Task: estimate the r2SCAN shifted to the HSE06 gap result for orthorhombic Ga1 O7 Sb1 Y2 (#74).
Answer: refractive index at 589 nm for light polarized along a 1.99, real part of the refractive index for E ∥ b at 589 nm 1.96 and refractive index n in the crystallographic c direction at λ = 589 nm 1.98